First-principles data

Crystal; Space group; Method; Remark; Result
Ir2PtGe7; I4/mmm; r2SCAN meta-GGA; -; magnetic moment 0.00 μB/formula unit
trigonal SnAsI; P3m1, No. 156; r2SCAN+rVV10; -; magnetic moment per formula unit 0.00 μB
orthorhombic FeNi2; Pnma, No. 62; r2SCAN meta-GGA; -; magnetic moment 4.30 μB per formula unit
RbFeBr4; P4/mmm; r2SCAN meta-GGA; -; total magnetic moment 0.00 μB/formula unit
orthorhombic Sr16TaNb7O24N8; Amm2, No. 38; r2SCAN meta-GGA; -; total magnetic moment per formula unit 0.00 μB
Mn2FeCoAl2; P4mm; r2SCAN meta-GGA; "doubtful: the cell isn't fully relaxed; another spin order may be lower"; magnetic moment 11.16 μB/formula unit
chalcopyrite CuInS2; -; r2SCANh; -; magnetic moment 0.00 μB per formula unit
LaNiO6I; P312; DFT (PBEsol); other calculations of this phase find no net moment; total magnetic moment per formula unit 2.00 μB
Heusler MnNi2Ge; -; optB88-vdW; -; magnetic moment per formula unit 3.70 μB
ZrMoC2; R-3m; r2SCAN meta-GGA; -; magnetic moment per formula unit 0.00 μB
Hf15SiO32; I-42m; r2SCAN meta-GGA; -; net moment 0.00 μB/formula unit
Na2RuO3; C2/m; DFT (PBE); other calculations of this phase find no net moment; total magnetic moment per formula unit 2.00 μB